Computed values

formula; symmetry; functional; result
CaCuVO4F; C2/c; DFT-r2SCAN; "volume of the conventional unit cell (32 atoms) 399.7 Å³; volume per atom 12.49 Å³"
MoTeS4; P2/m; r2SCAN+rVV10; volume of the conventional unit cell (Z = 1) 135.9 Å³
AuSbS2; Pnma, #62; MACE-MPA-0+D3(BJ) (machine-learned potential); "cell volume 368.2 Å³; number of formula units Z 4; volume per atom 23.02 Å³"
In5AsSb4; Imm2; SevenNet-0+D3(BJ) (machine-learned potential); "unit-cell volume 672.7 Å³; number of atoms in the cell 20"
Pd5Se; C2/m, #12; SevenNet-0 (machine-learned potential); "conventional cell volume 191.0 Å³; number of atoms in the cell 12"
Ti3In; P4/mmm, #123; DFT-PBEsol; "unit cell volume 70.24 Å³; number of atoms in the cell 4"
MoSi2-type Ti2Zn; -; DFT-r2SCAN; cell volume (6 atoms) 96.49 Å³
BiMnF8; Cmmm; r2SCAN+U; "volume of the unit cell 265.2 Å³; number of atoms in the cell 20"
Na2NiGaO4; P2/m, #10; r2SCAN+U; "conventional cell volume 80.40 Å³; number of atoms in the cell 8"
RhB; P-6m2, #187; DFT-HSE06; cell volume (2 atoms) 20.38 Å³
SrPtAl2As; I4mm, #107; DFT-r2SCAN; unit-cell volume (Z = 2) 205.1 Å³
trigonal Te; -; DFT (LDA); unit cell volume (3 atoms) 94.29 Å³
Y2Mg3Si2; C2/m; DFT-PBEsol; unit cell volume (14 atoms) 301.4 Å³
InAl2NAs2; Imm2, #44; PET-MAD-S 1.6 (machine-learned potential); "volume of the conventional unit cell 236.4 Å³; number of atoms in the cell 12"
BaCu2Al; P63/mmc, #194; r2SCAN+SOC; "volume of the unit cell 183.6 Å³; number of formula units Z 2"
Sc4AuC2As; P-6m2, #187; DFT-r2SCAN; volume of the conventional unit cell (8 atoms) 132.6 Å³
CsRb3Ge2Cl6Br2; Amm2; PET-OMAD-S (machine-learned potential); "cell volume V 904.3 Å³; number of formula units Z 2"
MgGeO2; R-3m; DFT-r2SCAN; unit cell volume (hexagonal axes, Z = 3) 135.4 Å³
BeAl2SiAs4; I-42m, #121; DFT-r2SCAN; unit cell volume (Z = 2) 334.4 Å³
SrCaZr2O6; Pmc21; DFT-r2SCAN; "conventional cell volume 268.0 Å³; number of formula units Z 2"
RbIrPO6; P312, #149; MACE-MPA-0 (machine-learned potential); "cell volume V 139.2 Å³; number of atoms in the cell 9"
KMnCrSe2; I-4m2, #119; DFT-r2SCAN; unit cell volume (Z = 2) 238.0 Å³
Ba4ICl7; Pm; DFT (LDA); "volume of the conventional unit cell 338.4 Å³; number of atoms in the cell 12; volume per atom 28.20 Å³"
NbRu2Al; P4/mmm, #123; DFT-PBE; "unit cell volume 59.15 Å³; number of atoms in the cell 4"
ScCrV2O6; R3, #146; DFT-HSE06; "unit cell volume (hexagonal axes) 309.6 Å³; number of atoms in the cell 30"
Fe3Ni2Pd6Si2; I-43m, #217; DFT-r2SCAN; cell volume V (52 atoms) 685.9 Å³
ZrSi5N8; Pm; SevenNet-0 (machine-learned potential); "cell volume V 164.6 Å³; number of atoms in the cell 14"
AgAlO2; P63/mmc, #194; DFT-PBEsol; "cell volume 87.62 Å³; number of formula units Z 2"
InSH; Pm, #6; DFT (LDA); "conventional cell volume 122.6 Å³; number of atoms in the cell 6"
LiAgPbSnS2Se2; P1, #1; SevenNet-0 (machine-learned potential); "unit-cell volume 211.6 Å³; number of atoms in the cell 8; volume per atom 26.45 Å³"
VRuPt2; P4/mmm, #123; DFT-PBEsol; "unit cell volume 55.71 Å³; number of formula units Z 1"
Sc2InN3; I4/mmm, #139; DFT-r2SCAN; unit cell volume (12 atoms) 142.8 Å³